r2SCAN, harmonic predicts that Co4Sc3Ti in Im-3m, #229 has an ω_upper/ω_lower of the lowest phonon gap (r2SCAN, 1 if none) of 1, a r2SCAN ZPE of 36.7 meV atom⁻¹ and a r2SCAN vibrational entropy at 298 K of 227.2 J/(mol K).